{"formula": "rhombohedral cesium hexafluoroaurate(V)", "sg": "R-3", "xc": "r2SCAN", "enthalpy of formation [eV atom⁻¹]": -1.7}
{"formula": "trigonal Ba₃ScTi₂O₉", "sg": "P-3m1", "xc": "rMS-RPBEl", "remark": "doubtful", "enthalpy of formation [eV atom⁻¹]": -2.9}
{"formula": "hexagonal TiNb₂S₆", "sg": "P6₃/mcm", "xc": "vdW-DF3-opt2", "enthalpy of formation [eV atom⁻¹]": -1.2}
{"formula": "tetragonal Al₂CS", "sg": "P-4m2", "xc": "PET-OMat-S (machine-learned potential)", "enthalpy of formation [eV atom⁻¹]": -0.6}